SnH4 (I-43m) / rev-vdW-DF2 (remark: doubtful: two programs disagree under rev-vdW-DF2) / cell volume (10 atoms): 171.0 Å³
L12 YAl₃ / SevenNet-0 (machine-learned potential) / unit cell volume (Z = 1): 77.51 Å³
orthorhombic Fe₃PtNi₂ (Pmma, #51) / DFT-PBEsol / unit-cell volume: 140.3 Å³ / number of atoms in the cell: 12 / volume per atom: 11.69 Å³
monoclinic K₃NpSn₂S₆ (C2/m, #12) / r2SCAN+rVV10 / conventional cell volume: 626.6 Å³ / number of formula units Z: 2
tetragonal Al₂Te₃ (I4₁md, #109) / DFT-r2SCAN / volume of the conventional unit cell (20 atoms): 718.4 Å³
TiMoCu2Ge4 (P4mm) / DFT-PBEsol / unit-cell volume (Z = 1): 114.7 Å³
tetragonal Au₂CuAgIn₈ (I4/mmm, #139) / BEEF-vdW / cell volume: 611.9 Å³ / number of formula units Z: 2
pyrite-type PbO₂ / DFT-PBEsol / unit cell volume (Z = 4): 155.4 Å³